First-principles data

Ca2 Mn1 Np1 O6 (R-3) / r²SCAN+U / energy above hull: 82 meV/atom / density: 5.87 g/cm³
Si33.9Ta2.9O39.2N24 glass / DFT-r2SCAN (remark: a learned potential made the glass) / calculated gap with tail states: 2.343 eV
Sr3Ga2P4 (C2/c) / DFT-r2SCAN / mean phonon frequency (Sr): 109 cm-1 / mean phonon frequency (Ga): 162 cm-1 / mean phonon frequency (P): 246 cm-1
SrPt2B (P3212), C substituting for B, 1 in 9 / mBEEF / density of states within about 0.4 eV of the Fermi level: 0.333 states/eV per atom
Ag1 Cr1 Te4 (P2/m) / r²SCAN+rVV10 / elastic constant (C46): -5.0 GPa
AlInAs2(100) [zincblende (110)] on top of RbDyS2(10-14) / r²SCAN+rVV10 / work of separation: 0.647 J/m² / shortest distance across: 2.31 Å / interface dipole: 1.61 eV
Mg3ZnO4 (Cmmm), at 300 K / DFT-r2SCAN / lattice thermal conductivity within one 100 nm grain (a): 10 W/(m K) / lattice thermal conductivity within one 100 nm grain (b): 8.9 W/(m K) / lattice thermal conductivity within one 100 nm grain (c): 13 W/(m K)
InGeRuO6 (P312) / DFT-r2SCAN / largest atomic moment: 1.51 μB / magnetisation: 0.00 T / lead of parallel spins over the best other order: -53 meV per magnetic atom
Ag4 Cd7 La1 (I41/a) / DFT-PBEsol / shear modulus: 18 GPa / Young's modulus: 49 GPa
Ag1 Pt2 Te3 (P-3m1) / DFT-r2SCAN / elastic constant (C11): 106 GPa / elastic constant (C12): 39.1 GPa / elastic constant (C13): 37.1 GPa / elastic constant (C33): 55.3 GPa / elastic constant (C44): 14.7 GPa / elastic constant (C14): 8.9 GPa
Pd1 Pt1 (Pmmn) / DFT-r2SCAN / magnetisation: 0.33 T / spin polarisation at Fermi level: -37 %
C10H20N4O4S (P-1) / r²SCAN+rVV10 / formation energy: -0.40 eV/atom
C4 Cu1 K3 N4 (R3c) / GW (G0W0@r²SCAN) / calculated widest gap near the Fermi level: 6.525 eV / calculated gap between filled and empty levels: 6.525 eV
As3 Ga5 Se3 (Pmm2), missing As atom (VAs) / DD-RSH-CAM (remark: further charges may be stable) / transition level above valence band (-2/-3): 1.68 eV / transition level below conduction band (-2/-3): 0.01 eV
Ca3 Y1 (Cmmm), at p = 8 GPa / DFT-r2SCAN / lattice constant a: 3.878 Å / lattice constant b: 5.577 Å / lattice constant c: 11.35 Å / density: 2.830 g/cm³ / mean distance to the nearest neighbour: 3.390 Å / shortest distance from Ca to its first shell of neighbours: 3.388 Å
Ti3InCN (P-3m1) / DFT-r2SCAN / plasma frequency: 2.51 eV / rms Fermi velocity: 2.62 ×10⁵ m/s / resistivity times mean free path: 22.8 ×10⁻¹⁶ Ω m² / lowest plasma frequency: 1.35 eV / highest plasma frequency: 2.93 eV / resistivity times mean free path along best axis: 16.8 ×10⁻¹⁶ Ω m²
Al1 Na1 O2 (P41212) / DFT-r2SCAN / bulk modulus: 86 GPa
Ca1 Mn2 Sb2 (P-3m1) / r²SCAN+rVV10 / elastic constant (C11): 88.4 GPa / elastic constant (C12): 31.3 GPa / elastic constant (C13): 28.7 GPa / elastic constant (C33): 81.5 GPa / elastic constant (C44): 29.7 GPa / elastic constant (C14): 8.7 GPa
Bi2 Mg1 Te4 (R-3m) / r²SCAN+rVV10 / exfoliation energy: 18.8 meV/Å² / exfoliation energy without the dispersion term: 4.47 meV/Å²
Ag2 Ge1 S3 (Cmc21), missing Ag atom (VAg) / r²SCAN with HSE06 band edges / transition level above valence band (0/-1): 0.12 eV / transition level below conduction band (0/-1): 1.52 eV
BiCmV2O8 (I-4m2) / DFT-HSE06 / calculated band gap: 4.16 eV
Ba1 In3 Rh1 (Cmmm) / DFT-r2SCAN / volume: 26.0 Å³/atom
F11 Li3 Ni5 O1 (P1) / r²SCAN+U / volume: 10.3 Å³/atom
langasite-type Sr3Ga3TaSi2O14, calculated at 300 K / DFT-r2SCAN / cubic forces at classical thermal displacements percent of harmonic: 15 / four phonon percent of heat carrying phonons scattering: 14 / tunnelling percent of conductivity: 27
Hf1 Po1 Se4 (P2/m) / r²SCAN+rVV10 shifted to the HSE06 gap / refractive index at long wavelengths: 3.49 / electronic permittivity: 12.2 / refractive index at 589 nm: 4.76 / birefringence at long wavelengths: 0.722 / birefringence at 589 nm: 1.801 / onset of direct absorption at 1 per μm: 1.96 eV
Al1 Na1 Se2 (C2/c), (001) biaxial strain, ε = -1.6% / DFT-PBEsol (remark: without LO-TO splitting) / highest zone-center phonon: 408 cm-1
Na10Be4Si4O17 (P-43m) / DFT-r2SCAN (remark: signs depend on the cell's orientation) / electrons' part of the Pockels coefficient (r41): 0.18 pm/V
O1 Sc6 Sn2 (P-3m1) / DFT-PBEsol / resistivity at 300 K: 63.5 μΩ cm
kutnohorite CaMnC2O6 / r²SCAN+rVV10 / volume: 11.0 Å³/atom
C8H7N5O2 (P-1) / r²SCAN+rVV10 / electron mass (at 21° from the normal to the bc plane): 6.1 m_e / electron mass (at 14° from c): 7.0 m_e / electron mass (at 23° from b): 15 m_e
C16H12CdCl2N4O2 (C2/c) / r²SCAN+rVV10 / nearest neighbours (N–H): 1.04 Å / nearest neighbours (C–H): 1.08 Å / nearest neighbours (C–O): 1.24 Å / nearest neighbours (C–N): 1.30 Å / nearest neighbours (C–C): 1.38 Å / nearest neighbours (Cd–N): 2.43 Å
Cu4 S16 Zr7 (R3m), interstitial H (H(i)) / DD-RSH-CAM / transition level above valence band (+1/0): 1.32 eV / transition level below conduction band (+1/0): 0.00 eV